- CuCoPtS4 [Imma], at 600 K: r²SCAN a-axis lattice thermal conductivity of a single 100 nm grain 5.0 W m-1 K-1, single-grain lattice thermal conductivity κ$_l$ (b axis, 100 nm grain) 5.6 W m-1 K-1, lattice thermal conductivity along the c axis within a single 100 nm grain 4.4 W m-1 K-1
- Sb4O5F2 [P21/c]: HSE06 calculated bandgap 3.86 eV
- Na$_3$SeO$_4$F [#215]: r²SCAN electron effective mass for density of states calculations 0.57 m0, effective DOS N$_c$ (T = 300 K) 1.1e+19 per cm³, gap to the next-higher conduction band 3.44 eV, m$_h$* 14 m0, hole DOS mass m$_{dh}$ 37 m0, N$_v$ at 300 K 5.7e+21 per cm³
- FeCo2Ir [P4/mmm], 193Ir Mössbauer spectrum: r²SCAN isomer shift (IS) at the Ir site relative to Ir metal 0.52 mm/s
- WNa$_3$O$_4$Cl [#129]: r²SCAN (remark: without LO-TO splitting) top zone-centre optical mode 945 cm⁻¹
- CuZn2In [P21/m]: r²SCAN mean Bader charge on copper atoms -0.43 e, mean Bader charge on zinc atoms 0.05 e, mean Bader charge on indium atoms 0.33 e
- SnRh$_6$Sb [#225]: PBEsol + spin-orbit coupling superconducting pairing gap 0.058 meV, London length λ$_L$ 61 nm, SC coherence length (ξ) 710 nm, renormalized Sommerfeld coefficient γ$_0$(1 + λ$_{ep}$) 29 mJ/(K² mol of formula units), sum of the spin-up and spin-down DOS at the Fermi energy 1.07 per eV per atom, ω$_p$ 3.8 eV
- YAgAl [Pnma]: r²SCAN real dielectric function ε$_1$(633 nm) -4.9, imaginary permittivity ε″ at 633 nm 11
- NaCl(100)/AlGaAs$_2$(112) [zincblende (110)], fit 3: r²SCAN+rVV10 work per unit area to separate the interface into two free surfaces 0.328 J/m^2, shortest nearest-neighbor distance across the interface 2.34 angstrom, interface dipole potential step ΔV -1.74 eV
- Al$_3$Mg$_2$Si$_5$ [#6], (001) surface plane: r²SCAN surface energy σ 0.72 J/m^2
- Cu$_4$Fe$_3$ [#146]: EAM (force field) cell volume per atom 11.9 Å^3/atom
- P-3m1 Ta2C(0001) on C2/m AlNbO4(001): r²SCAN+rVV10 (remark: this method failed a lab check: work of separation) work per unit area to separate the interface into two free surfaces 2.26 J/m^2
- D03 Fe$_3$Ge, uniaxial [111] strain of -2.4%: r²SCAN lowest zone-centre optic mode frequency (negative when imaginary) 188.7 cm⁻¹
- BeMgO$_2$ [#33]: r²SCAN 2p orbital population per O atom (occupied states) 5.2, occupied O 2p band center relative to the valence band maximum -1.90 eV
- LiBSiS$_4$ [#82]: PBEsol static relative permittivity 7.7
- SnGa$_3$Pt$_4$Y$_2$ [#115]: r²SCAN 4p orbital population per Ga atom (occupied states) 2.3, band center ε_4p − E$_F$ of occupied Ga states -3.63 eV, 5s orbital population per Sn atom (occupied states) 1.2, band center ε_5s − E$_F$ of occupied Sn states -8.25 eV, 5p orbital population per Sn atom (occupied states) 2.7, band center ε_5p − E$_F$ of occupied Sn states -3.95 eV
- HfSiS(001)/Ca$_4$Bi$_2$O(001): r²SCAN+rVV10 (remark: this method failed a lab check: work of separation) work per unit area to separate the interface into two free surfaces 0.493 J/m^2
- TiNa$_2$Cl$_4$ [#55]: r²SCAN+U C$_{11}$ 50.3 GPa, C$_{12}$ 21.8 GPa, C$_{13}$ 18.1 GPa, C$_{22}$ 39.6 GPa, C$_{23}$ 19.9 GPa, C$_{33}$ 49.2 GPa
- InCdCu$_2$Ag$_2$Sc$_2$ [#115]: PET-MAD-S 1.6 (machine-learned potential) bulk modulus B$_0$ 83 GPa
- YbIn(111)/NbTe$_4$(111): r²SCAN+rVV10 work per unit area to separate the interface into two free surfaces 2.14 J/m^2, shortest nearest-neighbor distance across the interface 2.85 angstrom, ΔΦ (YbIn relative to NbTe$_4$) -1.74 eV
- In$_2$Ag$_2$TeS$_3$ [#5]: HSE06 calculated bandgap 1.32 eV
- FeWNb$_2$ [#123]: r²SCAN bulk resistivity times mean free path along the axis where the product is largest 9.17 ×10⁻¹⁶ Ω m², spin polarization P of the electric current -25 %
- Sc$_2$CaTe$_4$ [#10], T = 300 K: r²SCAN+rVV10 lattice contribution to the thermal conductivity parallel to a 4.8 W m-1 K-1, phonon thermal conductivity along b 5.8 W m-1 K-1, lattice thermal conductivity κ$_l$ in the c direction 3.2 W m-1 K-1
- TlNi$_2$GeO$_7$As [#148]: r²SCAN+U+rVV10 signed distance to the hull of all other phases (positive above) 21 meV atom⁻¹